Calculated properties

Within r2SCAN, Ca2BeSi2O7 in P-421m is found to have a volume of the unit cell (Z = 2) of 273.8 Å³.

monoclinic Bi4GeSe3 in P2/c was studied in SevenNet-0 (machine-learned potential) (remark: doubtful: it relaxed to a cell whose proportions differ from the given one's by over 8%), where its volume of the unit cell (16 atoms) equals 461.8 Å³ and its volume per atom equals 28.86 Å³.

monoclinic NaBiO2 in C2/c was studied in AM05, where its volume of the unit cell (Z = 4) equals 244.2 Å³ and its volume per atom equals 15.26 Å³.

trigonal AlB5N6 in P3m1 was studied in SevenNet-l3i5 (machine-learned potential), where its volume of the unit cell (Z = 1) equals 80.61 Å³.

monoclinic KCrCl3 in C2/c was studied in r²SCAN+U, where its volume of the unit cell equals 493.2 Å³ and its number of formula units Z equals 4.

trigonal Li3YAs2 in P-3m1 was studied in mBEEF, where its volume of the unit cell (6 atoms) equals 103.2 Å³.

Within r2SCAN, hexagonal ScAlN2 in P-6m2 is found to have a volume of the unit cell (4 atoms) of 46.78 Å³.

monoclinic Bi2TaVO8 in P2/c was studied in SevenNet-l3i5+D3(BJ) (machine-learned potential), where its volume of the unit cell equals 363.7 Å³, its number of atoms in the cell equals 24 and its volume per atom equals 15.15 Å³.

Within PET-OMat-S (machine-learned potential), rhombohedral SrMgSe2 in R-3m is found to have a volume of the unit cell (hexagonal axes, Z = 3) of 309.4 Å³ and a volume per atom of 25.79 Å³.

Within revTPSS, tetragonal SrTiN2 in P4/nmm is found to have a volume of the unit cell of 116.3 Å³ and a number of atoms in the cell of 8.

Within r²SCAN+D3(BJ)-ATM+SOC, monoclinic InGaAl4P2Sb4 in Cm is found to have a volume of the unit cell (Z = 2) of 639.3 Å³.

cubic ZnFe2S4 in Fd-3m was studied in PET-OMat-S (machine-learned potential), where its volume of the unit cell (56 atoms) equals 902.8 Å³ and its volume per atom equals 16.12 Å³.

Within r2SCAN, tetragonal RbMnCrS2 in I-4m2 is found to have a volume of the unit cell of 222.2 Å³ and a number of atoms in the cell of 10.

monoclinic ZrPt3Ge2Si2 in Pm was studied in r2SCAN, where its volume of the unit cell (Z = 1) equals 138.1 Å³.

rutile platinum(IV) oxide in P42/mnm was studied in PBEsol, where its volume of the unit cell equals 65.19 Å³ and its number of atoms in the cell equals 6.

Within r2SCAN, tetragonal NbPd9Bi2 in P4/mmm is found to have a volume of the unit cell (Z = 1) of 200.9 Å³ and a volume per atom of 16.74 Å³.

Within r2SCAN, hexagonal CsKGeF6 in P63mc is found to have a volume of the unit cell (Z = 2) of 305.8 Å³.

Within r2SCAN, orthorhombic Sc6RuIr4 in Immm is found to have a volume of the unit cell of 391.4 Å³, a number of atoms in the cell of 22 and a volume per atom of 17.79 Å³.

Within PBEsol, YAu2Ga2 in I4/mmm is found to have a volume of the unit cell of 193.3 Å³, a number of atoms in the cell of 10 and a volume per atom of 19.33 Å³.

cubic strontium nickel tungstate in Fm-3m was studied in PET-OMat-S (machine-learned potential), where its volume of the unit cell (40 atoms) equals 512.9 Å³.

Within r2SCAN, trigonal Ga3AlN4 in P3m1 is found to have a volume of the unit cell of 89.42 Å³ and a number of formula units Z of 1.

trigonal Er2O2Se (erbium oxyselenide) in P-3m1 was studied in PBE, where its volume of the unit cell (5 atoms) equals 84.85 Å³ and its volume per atom equals 16.97 Å³.

Within r²SCAN+rVV10, triclinic C14H18O12S2Zn in P-1 is found to have a volume of the unit cell of 428.2 Å³ and a number of formula units Z of 1.

Within MACE-MPA-0 (machine-learned potential), CrV2NbN4 in C2/m is found to have a volume of the unit cell (Z = 2) of 147.7 Å³.